First-principles data

sulvanite-type Cu3TaTe4 / PBEsol, on the structure from HSEsol, of the electrons alone, at long wavelengths / refractive index in PBEsol: 3.065 / birefringence in PBEsol: 0.000